Computed values

As4 Ba4 Ti1 (P-43n), (2 1 0) surface plane, terminated by As (out of Ba5As2) over Ba, As, Ba (out of Ba5As), Ti, 4 Ba (out of Ba5As) and As, from the bulk band edges by r2SCAN+rVV10 -> E_vac − E_VBM 3.4 eV
Hf1 S1 Se9 Sn4, arsenic replacing selenium (site 2 of 9) in a sheet, site fraction 1/18 by DFT-PBEsol (remark: doubtful) -> work function 5.7 eV
Ca2 Cu2 Sn1 (Immm) by DFT (r2SCAN) -> reflectivity for light of wavelength 450 nm 50 %, reflectivity for light of wavelength 550 nm 60 %, reflectivity for light of wavelength 633 nm 66 %, reflectivity for light of wavelength 650 nm 67 %
P-3m1 Ta2C(10-10) on Cmcm TiSi2(010) by r2SCAN+rVV10 -> work per unit area to separate the interface into two free surfaces 4.65 J/m², shortest interatomic distance across the interface 2.46 Å, Φ(Ta2C) − Φ(TiSi2) -1.05 eV
F4 Li1 O1 W1 (P4/n), temperature: 300 by Boltzmann equation in r2SCAN+U (remark: without scattering by spins) -> average lattice thermal conductivity at 300 K from the Boltzmann transport equation with r2SCAN+U 2.29 W/mK, lattice thermal conductivity along the least conductive direction at 300 K (r2SCAN+U) 1.32 W/mK, κL,max/κL,min (r2SCAN+U, 300 K) 3.2
SiC (P63mc) by DFT (r2SCAN) -> bandgap pressure coefficient αP 0.4 meV/GPa, theoretical volume deformation potential of the band gap aV -0.10 eV, theoretical direct-gap volume deformation potential aV -0.34 eV, bulk modulus under hydrostatic loading 228 GPa [measured: SiC (3C, F-43m): pressure slope of the gap = -3.4 meV/GPa (reanalysed experimental data, absorption edge); SiC (β (3C), F-43m): bulk modulus = 225 GPa (298 K, from elastic constants)]
double perovskite NaLa2IrO6, (0 0 1) surface plane, terminated by 0.5 O (out of 2 O) over LaO, LaO, 2 O, NaIr, 2 O, LaO, LaO, 2 O and NaIr, from the bulk band edges by DFT (r2SCAN) -> surface electron affinity χ 3.9 eV
Ag2 Ba2 Np1 S5 (C2/m) by r2SCAN+rVV10 -> Ag-projected ⟨ωph⟩ 84 cm⁻¹, Ba-projected ⟨ωph⟩ 88 cm⁻¹, Np-projected ⟨ωph⟩ 99 cm⁻¹, S-projected ⟨ωph⟩ 220 cm⁻¹